formula  symmetry  functional  CBM effective mass [m₀]
Zn5Tl2S8  I-4m2, #119  r²SCAN  0.16